{"formula": "ZrSc2N3", "sg": "#71", "xc": "r²SCAN", "density of states within about 0.2 eV of the Fermi level [states/eV per atom]": 0.184, "Drude plasma energy (mean over directions) [eV]": 5.599, "resistivity times mean free path, ρλ (mean over directions) [10⁻¹⁶ Ω m²]": 13.64}
{"formula": "ScMoNi6", "sg": "Pmm2", "case": "Cr substituting for Mo, 1 in 4", "xc": "r²SCAN", "density of states within about 0.4 eV of the Fermi level [states/eV per atom]": 0.870, "spin polarisation near the Fermi level [%]": 4.39, "net spin moment of the cell [μB]": 3.574, "largest spin moment on one atom [μB]": 2.743}